Calculated properties

Task: estimate the DFT (r2SCAN) result for orthorhombic MgZrRh [No. 62].
Answer: imaginary dielectric function ε2 (interband only) at 3 eV 15 and imaginary dielectric function ε2 (interband only) at 5 eV 7.2

Q: What does r²SCAN + spin-orbit coupling give for monoclinic Ga3AsS3 [No. 8]?
A: The hole-band spin splitting is 0.00 meV, the valence-band spin-splitting coefficient α is 0.13 eV Å, the SOC-induced conduction-band spin splitting is 0.00 meV and the conduction-band spin-splitting coefficient α is 0.05 eV Å.

Task: estimate the DFT (r2SCAN) result for orthorhombic Y2Co2IrB6 [No. 65].
Answer: reflectance at 450 nm 51 %, reflectance at 550 nm 54 %, reflectance at 633 nm 54 % and reflectance at 650 nm 53 %

Q: What does DFT (r2SCAN) give for MnAs2 [C2/m]?
A: The Mn-3d N(EF) per eV per Mn atom is 0.47, the As-4s N(EF) per eV per As atom is 0.021 and the As-4p N(EF) per eV per As atom is 0.24.